Within r2SCAN+U, CaFeScO4 in P21/c is found to have an energetic preference for ferromagnetism over the lowest-lying alternative ordering of -50 meV per magnetic atom.